First-principles data

DFT-PBEsol gives L12 TiIr3 (Pm-3m) (+2% biaxial strain in the (001) plane, other dimensions held) a lowest q = 0 optical phonon frequency ν_opt (minus sign if imaginary) of 119.6 1/cm.
MACE-MPA-0 (machine-learned potential) predicts that Sr2AlNbO6 (P4/mmm) has a lowest q = 0 optical phonon frequency ν_opt (minus sign if imaginary) of 55.88 1/cm.
MACE-MPA-0 (machine-learned potential) predicts that NaMgRhH6 (F-43m) has a lowest q = 0 optical phonon frequency ν_opt (minus sign if imaginary) of -100.4 1/cm.
SevenNet-l3i5 (machine-learned potential) gives MnGa12 (Im-3) a lowest q = 0 optical phonon frequency ν_opt (minus sign if imaginary) of 47.10 1/cm.
DFT-PBEsol predicts that KAl6 (Pm-3m) has a lowest q = 0 optical phonon frequency ν_opt (minus sign if imaginary) of -28.87 1/cm.
DFT-PBEsol predicts that Hf8Rh2AgAu (I4/mmm) ((110) in-plane biaxial strain of -1%) has a lowest q = 0 optical phonon frequency ν_opt (minus sign if imaginary) of 59.35 1/cm.
DFT-PBEsol gives CuTi2As3 (P-4m2) a lowest q = 0 optical phonon frequency ν_opt (minus sign if imaginary) of 87.57 1/cm.
DFT-HSE06 predicts that PbAg2SiSTe3 (Cm) has a lowest q = 0 optical phonon frequency ν_opt (minus sign if imaginary) of 14.40 1/cm.
PET-OMAD-S (machine-learned potential) predicts that orthorhombic nickel germanide (uniaxially strained by -1% along [001]) has a lowest q = 0 optical phonon frequency ν_opt (minus sign if imaginary) of 104.5 1/cm.
rev-vdW-DF2 predicts that CaLaRu2Sn2 (P4mm) has a lowest q = 0 optical phonon frequency ν_opt (minus sign if imaginary) of 76.73 1/cm.
Stillinger-Weber (force field) predicts that Hg5S3SeTe (R3m) has a lowest q = 0 optical phonon frequency ν_opt (minus sign if imaginary) of 26.57 1/cm.
DFT-PBEsol predicts that Na2TlTaSe4 (I-42m) has a lowest q = 0 optical phonon frequency ν_opt (minus sign if imaginary) of 38.54 1/cm, an average ε∞ of 7.165, a directionally averaged long-wavelength refractive index of 2.677 and a birefringence (ne − no) of 0.209.
PET-OMAD-S (machine-learned potential) predicts that Sc3In2Al2N7 (R3m) has a lowest q = 0 optical phonon frequency ν_opt (minus sign if imaginary) of 75.00 1/cm.
HSE06+D3 gives PbBrI (R-3m) (at a pressure of 2 GPa) a lowest q = 0 optical phonon frequency ν_opt (minus sign if imaginary) of 21.06 1/cm.
MACE-MPA-0 (machine-learned potential) gives Y3Au2Ga (P4/mmm) a lowest q = 0 optical phonon frequency ν_opt (minus sign if imaginary) of 41.96 1/cm.
DFT-PBEsol predicts that InGa4AlSb6 (P3m1) has a lowest q = 0 optical phonon frequency ν_opt (minus sign if imaginary) of 26.49 1/cm.
DFT-r2SCAN gives PbYAgS2Se (Cmcm) a lowest q = 0 optical phonon frequency ν_opt (minus sign if imaginary) of -36.92 1/cm.
DFT-PBEsol gives MgPb4S5 (R3m) a lowest q = 0 optical phonon frequency ν_opt (minus sign if imaginary) of -25.65 1/cm.
DFT-PBEsol gives YInF6 (Fm-3m) a lowest q = 0 optical phonon frequency ν_opt (minus sign if imaginary) of 18.44 1/cm, an average ε∞ of 2.042, a directionally averaged long-wavelength refractive index of 1.429 and a birefringence (ne − no) of 0.000.
DFT-r2SCAN gives In4BAs5 (I-4) a lowest q = 0 optical phonon frequency ν_opt (minus sign if imaginary) of 68.81 1/cm.
DFT-HSE06 predicts that MgAg2SnS4 (P-42m) ((001) in-plane biaxial strain of -2%) has a lowest q = 0 optical phonon frequency ν_opt (minus sign if imaginary) of 35.70 1/cm.
PET-OMAD-S (machine-learned potential) gives VPdNi2Ge2 (P4mm) a lowest q = 0 optical phonon frequency ν_opt (minus sign if imaginary) of 83.97 1/cm.
DFT-PBEsol gives Sr2CaS3 (P-3m1) a lowest q = 0 optical phonon frequency ν_opt (minus sign if imaginary) of 92.56 1/cm, an average lattice thermal conductivity at room temperature of 7.390 W/(m K), a 300 K lattice thermal conductivity (LTC) transverse to the c axis of 7.692 W/(m K), a c-axis κ_lat at room temperature of 6.786 W/(m K) and a lattice thermal conductivity (κxx + κyy + κzz)/3 at room temperature with one isotope per element of 7.484 W/(m K).
DFT-r2SCAN gives SrZnO2 (strontium zinc oxide) (R-3m) ((10-10) in-plane biaxial strain of -1%) a lowest q = 0 optical phonon frequency ν_opt (minus sign if imaginary) of 118.5 1/cm, an average ε∞ of 3.197 and a directionally averaged long-wavelength refractive index of 1.788.